First-principles data

1. cadmium zinc selenide Cd$_{2}$ZnSe$_{3}$ (Imm2): PBEsol volume of the unit cell (Z = 2) 313.7 Å³